Simulation summary

Calculations on CoHf4Ni3Si4 (Pm) with MACE-MPA-0 (machine-learned potential) yield a volume of the unit cell of 176.2 Å³ and a number of formula units Z of 1.
With HSE06, we obtain for Ba2ZnTeO6 (Fm-3m) a volume of the unit cell of 540.0 Å³ and a number of atoms in the cell of 40.
Calculations on YZrAs (P4/nmm) with PET-OMAD-S (machine-learned potential) yield a volume of the unit cell (6 atoms) of 129.4 Å³.
Calculations on MnO5Ti2 (Cmcm) with r2SCAN+U yield a volume of the unit cell of 379.2 Å³ and a number of formula units Z of 4.